First-principles data

Formula & Symmetry & Method & Exciton binding energy in the hydrogenic Wannier model [eV] & Exciton radius in the hydrogenic Wannier-Mott model [Å] \\
\hline
MgAl2S4 & Pc & the Wannier-Mott model (on r²SCAN's masses and permittivity) & 0.187 & 9.3 \\